Calculated properties

Compound	Symmetry	System	Functional	Remark	Result
strontium thioaluminate (SrAl<sub>2</sub>S<sub>4</sub>)	Fddd	holes	r2SCAN + SOC	-	Seebeck coefficient at 600 K (doping 1e+18 per cm³) 691 μV/K; Seebeck coefficient at 600 K (doping 1e+19 per cm³) 493 μV/K; Seebeck coefficient at 600 K (doping 1e+20 per cm³) 296 μV/K; Seebeck coefficient at 600 K (doping 1e+21 per cm³) 106 μV/K
amorphous Se<sub>0.71</sub>Ge<sub>0.29</sub>	-	-	r2SCAN+rVV10	a learned potential made the glass	electronic dielectric constant 6.00; static dielectric constant 7.86
Ca<sub>2</sub>MgPt<sub>4</sub>Ga<sub>3</sub>	P-4m2	-	r2SCAN meta-GGA	-	colour CIELAB (L*) 83; colour CIELAB (a*) -3; colour CIELAB (b*) 9; colour CIELAB (C*) 10
pentabismuth heptaoxide nitrate (Bi<sub>5</sub>O<sub>7</sub>(NO<sub>3</sub>))	P2<sub>1</sub>/c	point defect Pb<sub>Bi</sub>, Wyckoff 4e, x = 0.3, y = 0.56, z = 0.41	HSE06 hybrid DFT	-	transition level above valence band (+3/+2) 0.25 eV; transition level below conduction band (+3/+2) 3.66 eV
Pd3AgSb	P21/m	-	r2SCAN meta-GGA	-	shear modulus 22.8 GPa; Young's modulus 64.8 GPa; Poisson ratio 0.42; density 11 g/cm³; hydrostatic bulk modulus 129 GPa; universal anisotropy index 3.3
Sr<sub>2</sub>ErReO<sub>6</sub>	Fm-3m	-	HSE06 hybrid DFT	4f levels left out	calculated least direct gap 1.31 eV
BaCa(SeO<sub>4</sub>)<sub>2</sub>	R-3	-	r2SCAN meta-GGA	-	elastic constant (C11) 85.0 GPa; elastic constant (C12) 36.7 GPa; elastic constant (C13) 34.7 GPa; elastic constant (C33) 56.2 GPa; elastic constant (C44) 35.5 GPa; elastic constant (C14) 12.8 GPa
LaPdAs	P6<sub>3</sub>/mmc	(11-20) slab, 8.7 Å slab	PET-OMAD-S (machine-learned potential)	-	surface energy 1.12 J/m2
CaPdZn	Pnma	-	r2SCAN meta-GGA	-	net magnetic moment 0.00 μB/atom
Mg<sub>8</sub>Au<sub>2</sub>In	C2/m	-	r2SCAN meta-GGA	-	colour CIELAB (L*) 92; colour CIELAB (a*) 0.00; colour CIELAB (b*) 1; colour CIELAB (C*) 1
Zn<sub>2</sub>GaTe<sub>4</sub>	I-42m	-	r2SCAN+rVV10	-	states at the Fermi level per eV per atom of its element (Zn 3d) 0.032; states at the Fermi level per eV per atom of its element (Ga 4s) 0.010; states at the Fermi level per eV per atom of its element (Ga 4p) 0.056; states at the Fermi level per eV per atom of its element (Te 5s) 0.012; states at the Fermi level per eV per atom of its element (Te 5p) 0.86
Ag₂MgGeS₄	I4̄	terbium atom occupying a silver lattice site, 2c site (0, 0.5, 0.25), most favorable growth conditions for this defect	r2SCAN with HSE06 band edges	-	formation energy with Fermi level at valence band top (charge +2) -0.23 eV; formation energy with Fermi level at valence band top (charge 0) 3.04 eV
BaV<sub>8</sub>O<sub>20</sub>	P2	-	r2SCAN+U	-	bulk modulus 31 GPa
Y<sub>4</sub>Ag<sub>3</sub>	I4/mmm	-	r2SCAN meta-GGA	-	magnetisation 0.16 T; spin polarisation at Fermi level 22 %
hexagonal cadmium sulfide	-	point defect Cd<sub>i</sub>	HSE06 hybrid DFT	further charges may be stable	zero phonon line (hole capture at charge +1) 1.90 eV; relaxation energy (hole capture at charge +1) 0.56 eV; mean phonon energy (hole capture at charge +1) 26 meV; lower bound on the Huang Rhys factor (hole capture at charge +1) 21.7; classical barrier to nonradiative capture (hole capture at charge +1) 0.82 eV; emission peak if radiative (hole capture at charge +1) 1.35 eV
C<sub>11</sub>H<sub>16</sub>Cu<sub>3</sub>N<sub>6</sub>OS<sub>3</sub>	P-1	-	r2SCAN+rVV10	-	effective density of valence states at 300 K 4.2e+20 per cm³; distance to the next valence band of its spin 0.29 eV
NdNi4B	P6/mmm	-	r2SCAN meta-GGA	-	states at the Fermi level 0.37 per eV per atom
Hf<sub>2</sub>N<sub>2</sub>Po	P-4m2	-	r2SCAN meta-GGA	with spin-orbit coupling	energy above competing phases 92 meV/atom
K<sub>3</sub>YAs<sub>2</sub>O<sub>6</sub>	P-3m1	-	r2SCAN meta-GGA	-	formation energy -2.23 eV/atom
Ba<sub>2</sub>CdP<sub>2</sub>	Cmc2<sub>1</sub>	(100) slab, 8.9 Å slab	PET-OMAD-S (machine-learned potential)	-	surface energy 0.76 J/m2
Sr<sub>2</sub>Nb<sub>2</sub>SiO<sub>7</sub>	Pmc2<sub>1</sub>	-	DD-RSH-CAM with spin-orbit coupling	-	calculated band gap 2.20 eV
Sc3IrSi3	Pnma	-	r2SCAN meta-GGA	-	electrons per atom (filled shells, Sc 3d) 1.9; band centre from the Fermi level (filled shells, Sc 3d) -2.13 eV; electrons per atom (filled shells, Ir 5d) 8.1; band centre from the Fermi level (filled shells, Ir 5d) -3.49 eV; electrons per atom (filled shells, Si 3p) 3.1; band centre from the Fermi level (filled shells, Si 3p) -3.56 eV
SrAu<sub>2</sub>Sb<sub>2</sub>	P2<sub>1</sub>/m	-	r2SCAN+rVV10	-	field gradient Vzz (Sr) 0.59 ×10²¹ V/m²; field gradient's asymmetry (Sr) 0.41; quadrupole coupling size (Sr) 4.35 MHz; highest NQR line (Sr) 0.715 MHz
LuZr<sub>2</sub>N<sub>3</sub>	C2/m	-	r2SCAN meta-GGA	-	shear modulus 169 GPa; Young's modulus 410 GPa